Computed values

Crystal	Symmetry	System	Method	Remark	Result	expt.
a-ZrO2/crystalline PtRe interface	-	-	r2SCAN with HSE06 band edges	a learned potential made the glass; doubtful	barrier height ΦBp 3.248 eV	-
Ti2Ni	I4/mcm	-	DFT (r2SCAN)	-	σ_abs/V for a small spherical nanoparticle in water at λ = 400–700 nm 14 μm²/μm³; σ_abs/V for a small spherical nanoparticle in water at λ = 700–1350 nm 4.4 μm²/μm³	-
GeSe2	I-42d	on the lattice of GeS2	r2SCAN0	-	theoretical energy gap 2.5 eV	unstrained GeSe2 (amorphous): optical gap 2.1 eV (298 K)
wurtzite BN	-	missing N atom (V_N), defect formation energy minimized over growth conditions	r2SCAN with HSE06 band edges	further charges may be stable	ΔEf(q = +3) with the Fermi energy at the VBM 0.16 eV; ΔEf(q = +2) with the Fermi energy at the VBM 0.57 eV; ΔEf(q = +1) with the Fermi energy at the VBM 1.19 eV; ΔEf(q = 0) with the Fermi energy at the VBM 5.56 eV; ΔEf(q = -1) with the Fermi energy at the VBM 10.24 eV; ΔEf(q = -2) with the Fermi energy at the VBM 14.39 eV	-
SrIrF6	Fm-3m	-	DFT (r2SCAN)	has imaginary modes; without LO-TO splitting	ω_max(Γ) 656 1/cm	-
AgMg(110)–ScB2(10−11) interface	-	-	r2SCAN+rVV10	-	reversible work per unit area to separate the interface into two free surfaces 1.89 J m-2; interfacial work of adhesion (bounded above by 2γ of the metal) 1.89 J m-2; Young's contact angle 43 degrees; equilibrium interfacial distance d0 2.23 Å	-
La2CoGe	P2_1/m	-	DFT (r2SCAN)	-	V/N 26 Å^3/atom	-
RbK3Au2As2	Pm	at 300 K	r2SCAN+rVV10	-	frequency at 50% cumulative lattice thermal conductivity 26 1/cm; frequency at 90% cumulative lattice thermal conductivity 94 1/cm	-
Ce2Ir3PdSi4	P-4m2	-	DFT-PBEsol	-	stiffness matrix element C13 150.3 GPa; stiffness matrix element C33 271.3 GPa; stiffness matrix element C44 78.34 GPa; max. atomic spin moment ms 0.278 μB; ν_VRH 0.351; longitudinal sound velocity vl (polycrystalline) 4.897 km s⁻¹	-
ScZn12(101) slab	I4/mmm	terminated by Zn over 4 Zn and, on the other side, terminated by Zn over ScZn4	DFT (r2SCAN)	-	averaged surface energy E_surf 1.06 J m-2; tensile surface stress averaged over both faces and all in-plane directions 0.9 N/m	-
Rb2UOs3O12	C2	-	DFT (r2SCAN)	-	shear modulus μ 68.1 GPa; Young's modulus 169 GPa; Poisson's ratio ν 0.24; ρ 7.00 g/cm3; bulk modulus 105 GPa; universal anisotropic index 0.37	-
TiTa8	I4/mmm	-	DFT (r2SCAN)	-	g(EF) 1.42 per eV per atom	-
HfZrCu3	Cmcm	-	DFT (r2SCAN)	-	Drude plasma frequency 3.22 eV; rms Fermi velocity ⟨v_F²⟩^(1/2) 3.13 ×10⁵ m/s; ρλ 16.1 ×10⁻¹⁶ Ω m²; smallest principal plasma frequency 2.22 eV; max. plasma freq. 3.94 eV; electrical resistivity times electron mean free path (ρ·λ) for transport along the best axis 10.8 ×10⁻¹⁶ Ω m²	-
Mg8CoAg2	Immm	-	DFT (r2SCAN)	-	electric field gradient Vzz at Co 2.17 ×10²¹ V/m²; asymmetry parameter of the electric field gradient at Co 0.58; magnitude of CQ(Co) 22.0 MHz; highest nuclear quadrupole resonance frequency of cobalt 4.56 MHz; electric field gradient Vzz at Ag 2.77 ×10²¹ V/m²; asymmetry parameter of the electric field gradient at Ag 0.08	-
BaBiAsO6	P312	-	DFT (r2SCAN)	-	theoretical energy gap 2.2 eV	-
diamond cubic Sn	-	Sn 3d core-level photoemission, reference: white tin, in space group 141	DFT (r2SCAN)	-	EB referred to the Fermi level 485.17 eV; core-level ΔEb 0.27 eV; core-level binding energy shift due to initial-state effects 0.07 eV; final-state contribution to the core-level shift 0.20 eV	-